With r2SCAN+rVV10, we obtain for triclinic C13H16N2O6 (space group P-1, No. 2) a hole mass 13° off [1−10] of 26 mₑ.
Calculations on tetragonal rubidium potassium cadmium hydride (Rb2KCdH5) (space group I4/mcm, No. 140) with r2SCAN yield an in-plane (ab) hole effective mass of 1.6 mₑ and a hole effective mass along [001] of 2.1 mₑ.
Calculations on trigonal rubidium silver molybdenum oxide (Rb3AgMo2O8) (space group P-3m1, No. 164) with r2SCAN yield an in-plane (ab) hole effective mass of 16 mₑ.
With r2SCAN+rVV10, we obtain for Rb4GeS4 (space group P42/nmc) an in-plane (ab) hole effective mass of 7.1 mₑ and a hole effective mass along [001] of 13 mₑ.
With r2SCAN+U+rVV10, we obtain for CoClF2 (space group P-1) an a-axis hole mass mh,a of 1.3 mₑ and a mh* (∥ b) of 11 mₑ.
With r2SCAN, we obtain for orthorhombic AGS (space group Pna2_1, No. 33) an a-axis hole mass mh,a of 0.52 mₑ, a hole effective mass along [001] of 2.2 mₑ and a mh* (∥ b) of 2.2 mₑ.
Calculations on monoclinic rubidium calcium cerium oxide (Rb2CaCeO4) (space group P2/m, No. 10) with r2SCAN yield a hole mass 8° off [10−1] of 0.98 mₑ, a mh* (∥ b) of 4.8 mₑ and an effective mass of holes in the [101] direction of 5.7 mₑ.
With r2SCAN, we obtain for monoclinic Na2C2O4N8·3H2O (space group C2, No. 5) an effective mass of holes at 11° to the c-axis of 23 mₑ.
With r2SCAN+rVV10, we obtain for monoclinic yttrium bismuth selenide (YBi3Se6) (space group P2_1/m, No. 11) an effective mass of holes at 3° to the c-axis of 0.52 mₑ, a mh* (∥ b) of 1.1 mₑ and a mh at 3° to the (100) plane normal of 2.5 mₑ.
With r2SCAN+rVV10, we obtain for tetragonal C10H4Cl8N2Zn (space group P4_2nm, No. 102) an in-plane (ab) hole effective mass of 46 mₑ and a hole effective mass along [001] of 7.5 mₑ.
With r2SCAN, we obtain for hexagonal H3LaS3 (space group P6_3/m, No. 176) an in-plane (ab) hole effective mass of 1.1 mₑ and a hole effective mass along [001] of 0.46 mₑ.
Calculations on monoclinic BiHgOS (space group C2, No. 5) with r2SCAN yield a mh* (∥ b) of 0.63 mₑ, a hole mass 29° off [101] of 5.5 mₑ and a hole mass 11° off [10−1] of 8.0 mₑ.
Calculations on orthorhombic potassium strontium osmium oxide (K2SrOsO5) (space group Immm, No. 71) with r2SCAN yield a mh* (∥ b) of 3.3 mₑ and an a-axis hole mass mh,a of 3.6 mₑ.
With r2SCAN+rVV10, we obtain for C2H12N6O6S2Zn (space group Fdd2) a hole effective mass along [001] of 12 mₑ, a mh* (∥ b) of 17 mₑ and an a-axis hole mass mh,a of 21 mₑ.
Calculations on rhombohedral calcium gallium iodide (CaGa2I6) (space group R3, No. 146) with r2SCAN+rVV10 yield an in-plane (ab) hole effective mass of 2.8 mₑ and a hole effective mass along [001] of 1.7 mₑ.
With r2SCAN+U, we obtain for monoclinic F4Mn3O2 (space group C2, No. 5) a hole mass 11° off [10−1] of 0.83 mₑ, a mh* (∥ b) of 3.1 mₑ and a mh at 23° to the (100) plane normal of 11 mₑ.
With r2SCAN, we obtain for CaSnN2 (space group I-42d) an in-plane (ab) hole effective mass of 3.3 mₑ and a hole effective mass along [001] of 0.51 mₑ.
Calculations on orthorhombic strontium zinc tin selenide (Sr2ZnSnSe5) (space group Cmc2_1, No. 36) with r2SCAN+rVV10 yield a hole effective mass along [001] of 0.21 mₑ, an a-axis hole mass mh,a of 1.3 mₑ and a mh* (∥ b) of 1.5 mₑ.
Calculations on orthorhombic calcium manganese oxide (CaMn2O4) (space group Pnma, No. 62) with r2SCAN+U yield a mh* (∥ b) of 0.88 mₑ and an a-axis hole mass mh,a of 34 mₑ.
With r2SCAN, we obtain for monoclinic CuO4P (space group C2/c, No. 15) an effective hole mass along a direction 7° from the a axis of 2.5 mₑ, a mh* (∥ b) of 3.5 mₑ and a hole effective mass mh* at 7° from the (001) normal of 8.2 mₑ.
With r2SCAN+rVV10, we obtain for tetragonal barium calcium bismuth arsenide (BaCa2BiAs) (space group P4mm, No. 99) an in-plane (ab) hole effective mass of 1.2 mₑ and a hole effective mass along [001] of 2.2 mₑ.
With r2SCAN, we obtain for triclinic silver palladium tin fluoride (Ag2PdSnF8) (space group P-1, No. 2) a hole mass 2° off [1−10] of 1.8 mₑ and an effective mass of holes at 4° to the c-axis of 13 mₑ.
With r2SCAN+rVV10, we obtain for CsAg3Cl4 (space group Cmmm) an a-axis hole mass mh,a of 0.51 mₑ and a mh* (∥ b) of 0.76 mₑ.
With r2SCAN+rVV10, we obtain for monoclinic cesium praseodymium samarium selenide (Cs3Pr2SmSe6) (space group C2/m, No. 12) a mh* (∥ b) of 0.60 mₑ, an a-axis hole mass mh,a of 0.60 mₑ and a hole effective mass mh* normal to the (001) plane of 3.5 mₑ.